1. intermetallic ZrAgAl in P-6m2, +1.5% uniaxial strain along [0001]: BLYP (remark: without LO-TO splitting) ω_max(Γ) 279 cm^-1
2. SrZnTeO5 in C2/c: r2SCAN meta-GGA highest infrared-active longitudinal optical mode frequency 781 cm^-1
3. barium scandium copper selenide BaScCuSe3 in Cmcm, on the lattice of BaScCuS3: HSE06 hybrid DFT calculated min. direct gap 1.605 eV
4. In3AlP3Sb in R3m, +1.12% shear strain between [0001] and [11-20]: r2SCAN meta-GGA (remark: without LO-TO splitting) ω_max(Γ) 351 cm^-1
5. vacancy-ordered double perovskite Cs2WCl6 in Fm-3m: r2SCAN+U+rVV10 slope of Eg versus pressure -54.6 meV/GPa, calculated slope of Eg versus the natural logarithm of volume 0.88 eV, calculated change in the smallest direct energy gap per unit volumetric strain 0.55 eV, volume dependence of the magnetic moment, ∂ln m/∂ln V 0.03, bulk modulus of elasticity 16.1 GPa
6. wurtzite-derived Mg2SbN3 in Cmc2_1: HSE06 hybrid DFT a-axis lattice thermal conductivity at 300 K (BTE, HSE06) 38.06 W/mK, κL along b at 300 K (BTE, HSE06) 38.87 W/mK, c-axis κl at T = 300 K obtained by solving the BTE at the HSE06 level 48.16 W/mK, phonon mean-free-path at a normalised accumulated thermal conductivity of 0.5 at 300 K (Peierls–Boltzmann equation, HSE06) 295.2 nm, mean lattice contribution to the thermal conductivity at 300 K with all elements monoisotopic (Boltzmann equation, HSE06) 43.17 W/mK, proportion of heat-carrying phonon scattering due to 4-phonon interactions at 300 K (Peierls-Boltzmann equation, HSE06 hybrid functional) 2.3 %
7. strontium iron iridium germanide Sr2FeIr4Ge3 in P-4m2, -1.5% uniaxial strain along [110]: r2SCAN meta-GGA cell volume per atom 18.5 Å^3/atom
8. MgAg6Zn in P4/mmm: r2SCAN meta-GGA (remark: metallic, and in good metals electrons carry most of the heat) bulk modulus divided by modulus of rigidity 3.32, longitudinal sound velocity vL 3.86 km s⁻¹, shear wave velocity 1.79 km s⁻¹, average sound velocity 2.02 km s⁻¹, Debye temperature TD 234 K, minimum lattice thermal conductivity 0.63 W/mK
9. thallium barium oxide Tl2BaO2 in R-3m: r2SCAN+rVV10 conduction-band density-of-states effective mass 0.29 m_e, NC (300 K) 3.8e+18 cm^-3, splitting between the lowest and second-lowest conduction bands 2.90 eV, hole effective mass 0.75 m_e, density of states effective mass of holes 3.3 m_e, effective density of states for holes at T = 300 K 1.5e+20 cm^-3
10. Hf3CuO in Cmcm: r2SCAN meta-GGA average interband ε₂ between 800 and 2500 nm 22
11. monoclinic HfO2, pair made of a S dopant on an O site and an In dopant on a Hf site: HSE06 hybrid DFT (remark: In_Hf–S_O(+7) may not be converged; a level of In_Hf–S_O may be missing; shallow levels aren't counted) highest stable charge state 7 e
12. potassium titanium hydride K2TiH6 in P-62m: DFT-LDA electron effective mass 2.23 m_e
13. NiC2O4 in P21/c, at 300 K: r2SCAN+U cubic anharmonic force as a percentage of the harmonic force at classical thermal displacements 12, Γ_4ph as a percentage of Γ_total for heat-carrying phonons 11, coherences' conductivity κC as a percentage of total lattice thermal conductivity 3
14. intermetallic IrCu3 in R-3m: r2SCAN meta-GGA volume-normalised absorption cross-section of a small spherical particle in water over 400–700 nm 16 μm²/μm³, volume-normalised absorption cross-section of a small spherical particle in water over 700–1350 nm 4.1 μm²/μm³
15. intermetallic Y2Mg6Zr in P6/mmm: r2SCAN meta-GGA K0 46 GPa
16. Mg2PN3 in Cmc21: mBEEF electron effective mass 0.40 m_e